crystal, symmetry, system, method, HSE06 donor ionisation energy of interstitial hydrogen (level below EC) [eV], acceptor transition level of the defect above the valence band maximum (HSE06) [eV], "distance of the deepest charge transition level from the closer band edge, calculated with HSE06 [eV]"
RbLaV2O7, No. 38, hydrogen interstitial (H_i), the study of a defect in HSE06 (on r2SCAN's structures), 0.63, 2.32, 0.63